strontium calcium ruthenium nitride (Sr3Ca5Ru2N8) (P1, triclinic) | HSE06 | volume of the conventional unit cell 291.6 Å³ | number of formula units Z 1
BaH4O2Br2 (C2/c, monoclinic) | r2SCAN | volume of the conventional unit cell (36 atoms) 577.4 Å³
In3P2As (Imm2, orthorhombic) | optB88-vdW | volume of the conventional unit cell 335.0 Å³ | number of atoms in the cell 12 | volume per atom 27.92 Å³
LiBaZnF6 (P312) | r2SCAN | volume of the conventional unit cell 130.7 Å³ | number of formula units Z 1
Ca8Pd2Au intermetallic (Cm, monoclinic) | r2SCAN | volume of the conventional unit cell 692.8 Å³ | number of formula units Z 2
Fe2CoPd intermetallic (P2/m, monoclinic) | PET-OMat-S (machine-learned potential) | volume of the conventional unit cell (Z = 1) 50.44 Å³
copper iron indium selenide (Cu2FeInSe4) (I-42m, tetragonal) | r2SCAN+rVV10 | volume of the conventional unit cell 360.6 Å³ | number of atoms in the cell 16
Pd3Ga intermetallic (P63/mmc, hexagonal) | PBE | volume of the conventional unit cell (8 atoms) 121.0 Å³ | volume per atom 15.12 Å³
CsCl-type ZnLa | PBEsol | volume of the conventional unit cell 50.22 Å³ | number of atoms in the cell 2 | volume per atom 25.11 Å³
RhCu3Pd2 intermetallic (P4/mmm, tetragonal) | PET-OMat-S (machine-learned potential) | volume of the conventional unit cell (6 atoms) 80.78 Å³
titanium chromium nitride (TiCrN2) (P4/mmm, tetragonal) | PBEsol | volume of the conventional unit cell 35.72 Å³ | number of atoms in the cell 4
MoNiPt14 intermetallic (P4/mmm, tetragonal) | r2SCAN | volume of the conventional unit cell (Z = 1) 240.5 Å³ | volume per atom 15.03 Å³
Na6NP (P-6m2, hexagonal) | PBEsol | volume of the conventional unit cell 159.1 Å³ | number of formula units Z 1
Sr3PBr3 (Pm-3m) | HSE06 | volume of the conventional unit cell 238.8 Å³ | number of formula units Z 1
C28H18P6 (P-1, triclinic) | HSE06+D3 | volume of the conventional unit cell (Z = 1) 651.9 Å³
ordered Cd0.5Zn0.5Se (Pmc21, orthorhombic) | Stillinger-Weber (force field) | volume of the conventional unit cell 200.9 Å³ | number of atoms in the cell 8